Calculated properties

Ca2NiSi3 (space group No. 69) | r²SCAN | mean energy for a set of vacant lattice sites 2.12 eV
C8H12Br2Se (space group No. 15) | r2SCAN+rVV10 | B/G 2.03 | vl 3.00 km s⁻¹ | transverse wave speed cT 1.64 km s⁻¹ | mean sound velocity vm 1.83 km s⁻¹ | Debye temperature θD 249 K | κ_min 0.73 W/m-K
single-layer MoSSe (S side down) supported on Ti(11-20) | r2SCAN+rVV10 with HSE06 band edges (remark: the sheet didn't stay whole; this method failed a lab check: a barrier's change between two contacts, against spectra) | electron Schottky barrier 1.154 eV | hole Schottky barrier 0.793 eV
AgZn7 (space group No. 225) | r²SCAN | density of states at the Fermi level 0.31 per eV per atom
LiBi2MnO6 (space group No. 146) | r2SCAN+U | electron effective mass mn* (density of states) 7.3 m_0 | effective DOS Nc (T = 300 K) 5e+20 cm^-3 | energy offset of the next same-spin conduction band 1.47 eV | hole effective mass mh* 5.3 m_0 | hole density-of-states effective mass 14 m_0 | 300 K effective density of valence-band states NV 1.3e+21 cm^-3
Mg3Rh3Bi (space group No. 166) | r²SCAN | density of states at the Fermi level 0.49 per eV per atom
K3GaBi2 (space group No. 72) | r2SCAN+rVV10 | absolute value of the nuclear quadrupole coupling constant of bismuth 563 MHz | highest pure quadrupole resonance frequency of bismuth 92.4 MHz
magnesium silicon phosphide (space group No. 33) | r²SCAN (remark: signs depend on the cell's orientation) | electronic term of the EO tensor element r33 -2.06 pm/V | electronic term of the EO tensor element r42 1.38 pm/V | electronic term of the EO tensor element r23 1.44 pm/V | electronic term of the EO tensor element r51 1.32 pm/V | electronic term of the EO tensor element r13 1.32 pm/V
ScTi3Mn8 (space group No. 160) | r²SCAN | shear modulus 81 GPa | Young's modulus E 141 GPa
TiAg3Te4 (space group P-43m) | LDA | electronic density of states near the Fermi level (within about 0.2 eV) 0.921 states/eV per atom
BaCo2Ga2 (space group Fddd) | r²SCAN | B0 57 GPa
Ac3CoO6 (space group Cmc21) | r2SCAN+U | Vzz at the Co nucleus -12.3 ×10²¹ V/m² | asymmetry parameter η of the Co EFG tensor 0.97 | absolute value of the nuclear quadrupole coupling constant of cobalt 125 MHz | highest pure quadrupole resonance frequency of cobalt 24.1 MHz